According to DFT (r2SCAN), YNb2Ga4 (I4/mmm) has a C_abs/V of a small sphere in water (400–700 nm) of 11 μm²/μm³ and a C_abs/V of a small sphere in water (700–1350 nm) of 6.2 μm²/μm³.
At the DFT (r2SCAN) level, Mg6Ir5Cu (Cmmm) shows a C_abs/V of a small sphere in water (400–700 nm) of 23 μm²/μm³ and a C_abs/V of a small sphere in water (700–1350 nm) of 4.4 μm²/μm³.
At the DFT (r2SCAN) level, rhombohedral Hf2CAs (#160) shows a C_abs/V of a small sphere in water (400–700 nm) of 9.1 μm²/μm³ and a C_abs/V of a small sphere in water (700–1350 nm) of 8.5 μm²/μm³.
According to DFT (r2SCAN), hexagonal Y10Sn3Sb3 (#189) has a C_abs/V of a small sphere in water (400–700 nm) of 15 μm²/μm³ and a C_abs/V of a small sphere in water (700–1350 nm) of 6.0 μm²/μm³.
At the DFT (r2SCAN) level, cubic TaVWMo (#216) shows a C_abs/V of a small sphere in water (400–700 nm) of 11 μm²/μm³ and a C_abs/V of a small sphere in water (700–1350 nm) of 4.8 μm²/μm³.
At the DFT (r2SCAN) level, TiTaGaN (P-6m2) shows a C_abs/V of a small sphere in water (400–700 nm) of 12 μm²/μm³ and a C_abs/V of a small sphere in water (700–1350 nm) of 5.4 μm²/μm³.
According to DFT (r2SCAN), monoclinic Sc4CSeS2 (#10) has a C_abs/V of a small sphere in water (400–700 nm) of 14 μm²/μm³ and a C_abs/V of a small sphere in water (700–1350 nm) of 15 μm²/μm³.
At the DFT (r2SCAN) level, tetragonal SrCaZn (#123) shows a C_abs/V of a small sphere in water (400–700 nm) of 53 μm²/μm³ and a C_abs/V of a small sphere in water (700–1350 nm) of 6.7 μm²/μm³.